Computed values

- Cs₂AsBrCl₆ in Fm3̄m: r2SCAN+rVV10 d_NN(As–Cl) 2.33 Å, d_NN(Br–Cl) 3.04 Å, d_NN(Cs–Cl) 3.81 Å
- Sc14ZrAl in Amm2: r²SCAN d_NN(Sc–Al) 2.94 Å, d_NN(Sc–Sc) 3.11 Å, d_NN(Sc–Zr) 3.12 Å
- CaHf₇O₁₅ in P1: r²SCAN d_NN(Hf–O) 2.00 Å, d_NN(Ca–O) 2.31 Å
- Y₅AsSe₅ in C2/m: r2SCAN+rVV10 d_NN(Y–Se) 2.80 Å, d_NN(Y–As) 2.82 Å
- Na₂PbVBr₆ in R3: r2SCAN+U+rVV10 d_NN(V–Br) 2.67 Å, d_NN(Na–Br) 2.85 Å, d_NN(Pb–Br) 2.97 Å
- K₄Pu₃HfS₈ in R3̄m: r2SCAN+rVV10 d_NN(Hf–S) 2.60 Å, d_NN(Pu–S) 2.80 Å, d_NN(K–S) 3.13 Å
- LiCrP₂Se₆ in C2: r2SCAN+rVV10 d_NN(P–P) 2.19 Å, d_NN(P–Se) 2.20 Å, d_NN(Cr–Se) 2.56 Å, d_NN(Li–Se) 2.73 Å
- YWFe11 in Imm2: r²SCAN d_NN(Fe–Fe) 2.38 Å, d_NN(W–Fe) 2.39 Å, d_NN(Y–Fe) 3.00 Å
- CsTlB₂Cl₈ in R3̄: r2SCAN+rVV10 d_NN(B–Cl) 1.86 Å, d_NN(Tl–Cl) 3.25 Å, d_NN(Cs–Cl) 3.52 Å
- BaPd₂Te₄ in P2₁/m: r2SCAN+rVV10 d_NN(Pd–Te) 2.60 Å, d_NN(Te–Te) 2.82 Å, d_NN(Ba–Te) 3.45 Å
- MnPdRh₂S₈ in P2/m: r²SCAN d_NN(S–S) 2.09 Å, d_NN(Rh–S) 2.39 Å, d_NN(Pd–S) 2.49 Å, d_NN(Mn–S) 2.52 Å
- Sc₂MnIr₃ in P6₃/mmc: r²SCAN d_NN(Mn–Ir) 2.54 Å, d_NN(Sc–Ir) 2.92 Å
- PdIn₆Bi₂ in P6̄2m: r2SCAN+rVV10 d_NN(Pd–In) 2.84 Å, d_NN(In–Bi) 3.13 Å
- SrCaMn₂O₆ in I4̄2m: r2SCAN+U d_NN(Mn–O) 1.89 Å, d_NN(Ca–O) 2.42 Å, d_NN(Sr–O) 2.52 Å
- Ni₂Ru₃Ir₆ in P1̄: r²SCAN d_NN(Ni–Ir) 2.61 Å, d_NN(Ru–Ir) 2.63 Å, d_NN(Ni–Ru) 2.65 Å
- Ag₃RuI₂F₆ in C2/m: r²SCAN d_NN(Ru–F) 1.88 Å, d_NN(Ag–I) 2.70 Å
- KTlSnF₆ in P3̄1c: r²SCAN d_NN(Sn–F) 1.98 Å, d_NN(K–F) 2.68 Å, d_NN(Tl–F) 2.78 Å
- CeRhSi in Pnma: r²SCAN d_NN(Rh–Si) 2.43 Å, d_NN(Ce–Rh) 2.99 Å
- Ca₂Ga in P6̄2m: r²SCAN d_NN(Ca–Ga) 3.05 Å
- Ni₆SnSi in P4/mmm: r²SCAN d_NN(Ni–Ni) 2.43 Å, d_NN(Ni–Si) 2.43 Å, d_NN(Ni–Sn) 2.54 Å
- MgZn₅Ga₈ in I4̄: r²SCAN d_NN(Zn–Ga) 2.52 Å, d_NN(Ga–Ga) 2.60 Å, d_NN(Mg–Ga) 2.88 Å
- Cs2ZnPdF6 in Fm-3m: r²SCAN d_NN(Zn–F) 2.07 Å, d_NN(Pd–F) 2.23 Å, d_NN(Cs–F) 3.04 Å
- Ti₃V₂Mn₃ in Immm: r²SCAN d_NN(V–Mn) 2.41 Å, d_NN(Ti–Mn) 2.52 Å
- AgCuCdCl4 in Imma: r²SCAN d_NN(Cu–Cl) 2.47 Å, d_NN(Ag–Cl) 2.52 Å, d_NN(Cd–Cl) 2.64 Å